| Crystal | Symmetry | Theory | Result |
|---|---|---|---|
| tetragonal CsNa2Cd2Cl7 | I4/mmm | r2SCAN+rVV10 | volume of the conventional unit cell (24 atoms) 613.2 Å³ |
| tetragonal Mg4Pd3Bi | P4/mmm | r2SCAN | volume of the conventional unit cell 143.4 Å³; number of atoms in the cell 8 |
| hexagonal BaPdO3 | P63/mmc | PBEsol | volume of the conventional unit cell (10 atoms) 144.5 Å³; volume per atom 14.45 Å³ |
| tetragonal Li2GaAlTe4 | I-4 | r2SCAN+rVV10 | volume of the conventional unit cell 473.3 Å³; number of formula units Z 2; volume per atom 29.58 Å³ |